PET-OMat-S (machine-learned potential) predicts that tetragonal Mg2LaPd2 (I4/mmm, no. 139) has a cell volume V of 218.2 Å³ and a number of formula units Z of 2. MACE-MPA-0 (machine-learned potential) predicts that tetragonal NpRu2Si2 (I4/mmm, no. 139) has a cell volume V of 168.1 Å³ and a number of atoms in the cell of 10.